First-principles data

[HSE06 hybrid DFT] GaAl3P2Sb2 in Cm: calculated min. direct gap = 1.409 eV, hole eff. mass (directional harmonic avg.) = 0.232 m_e
[Boltzmann equation in r²SCAN+rVV10, with Ga's mass set to 114.8] triclinic SnGa5Sb3Te in P1, #1, temperature: 300, mass of: Ga, mass: 114.8: wave-like tunneling fraction of the lattice thermal conductivity at 300 K from the Boltzmann transport equation in r2SCAN with the mass of one element altered = 1.21 %, four-phonon contribution to the total scattering rate of heat-carrying phonons at 300 K with one element's mass modified (BTE, r2SCAN) = 11.3 %, κ-weighted median phonon MFP at 300 K with mass substitution on one element (Boltzmann transport, r2SCAN meta-GGA) = 166.4 nm, BTE-calculated LTC along the a axis at 300 K using r2SCAN with one element assigned a different mass = 9.79 W/m·K, b-axis lattice thermal conductivity at 300 K (BTE, r2SCAN) with the atomic mass of one element changed = 9.92 W/m·K, r²SCAN Boltzmann transport lattice thermal conductivity κ_lat along c at 300 K with an artificial mass for one element = 9.85 W/m·K